Calculated properties

Calculations on tetragonal La₃Ag₂Au (P4/mmm) with r²SCAN yield a volume-specific absorption cross-section σ_abs/V of a small sphere in H₂O (400–700 nm) of 29 μm²/μm³ and a volume-specific absorption cross-section σ_abs/V of a small sphere in H₂O (700–1350 nm) of 7.6 μm²/μm³.
Calculations on tetragonal BaSr₂CaRh (P4/mmm) with r²SCAN yield an optical dielectric constant (real part, 633 nm) of -1.1 and an imaginary relative permittivity (2nk) at 633 nm of 11.
With r²SCAN, we obtain for triclinic Cu₇Zn₄Al (P-1) a partial DOS of Cu 3d states at E_F per eV and Cu atom of 0.079, a partial DOS of Zn 3d states at E_F per eV and Zn atom of 0.008 and a partial DOS of Al 3p states at E_F per eV and Al atom of 0.39.
Calculations on the hexagonal Hf(0001)/cubic C(110) interface, coincidence cell 4 with r2SCAN+rVV10 (remark: this method failed a lab check: work of separation) yield a work of separation per unit area of 5.86 J m⁻².
With r2SCAN+U, we obtain for orthorhombic Fr₂AgCoF₆ (Immm) a largest local spin moment inside an integration sphere of 3.12 μB.
With r²SCAN, we obtain for Y4RhSe2S (P2/m) a volume-specific absorption cross-section σ_abs/V of a small sphere in H₂O (400–700 nm) of 15 μm²/μm³ and a volume-specific absorption cross-section σ_abs/V of a small sphere in H₂O (700–1350 nm) of 15 μm²/μm³.
With r²SCAN, we obtain for orthorhombic Ni₆RuGa (Fmmm) a magnetic moment on the ruthenium atom of 1.02 μB and a magnetic moment on the gallium atom of -0.04 μB.
Calculations on monoclinic Ba₆As₂PCl₃ (C2/m) with r2SCAN+rVV10 yield a P 3p PDOS per atom integrated over occupied states of 5.0, a DOS-weighted average of E − E_VBM over occupied P 3p states of -0.43 eV, a Cl 3p PDOS per atom integrated over occupied states of 5.8 and a DOS-weighted average of E − E_VBM over occupied Cl 3p states of -4.66 eV.
Calculations on a pair made of a strontium dopant on a hafnium site and an interstitial hydrogen atom in HfZrO₄ (Pc) (an ordered alloy) with r²SCAN (remark: the host may rearrange around Sr_Hf–H_i(+1)) yield a (+/-) transition level above the valence band of 0.27 eV.
Calculations on B2 YIn (111) (Pm-3m) (terminated by half a layer of In over Y) with r²SCAN yield a perpendicular relaxation of the outermost indium atoms away from the slab's central plane of -0.23 Å.
With r2SCAN+rVV10, we obtain for the cubic Mo(100)/orthorhombic AlInN₂(010) [wurtzite (10-10)] interface (remark: this method failed a lab check: work of separation) a work of separation per unit area of 3.15 J m⁻².
With r²SCAN, we obtain for orthorhombic Ti₆CrGa₅ (Immm) a J_s of 0.10 T and a spin polarisation at the Fermi level of 4 %.
Calculations on Hf6FeSn2 (P-62m) with r2SCAN with spin–orbit coupling yield a magnetization due to electron spin of 0.06 T.
With PBE0, we obtain for AlV4S8 (F-43m) a V/N of 18.4 Å^3/atom.
With r2SCAN+rVV10, we obtain for a random solid solution of MgTe₁₋ₓSeₓ (x = 0.5) (P6₃mc) a V/N of 29.5 Å^3/atom.
Calculations on the tetragonal LaOCl(001)/cubic BaS(100) interface with r2SCAN+rVV10 yield a work of separation per unit area of 0.25 J m⁻², a shortest distance across the interface of 3.26 Å and an interface dipole potential of 0.14 eV.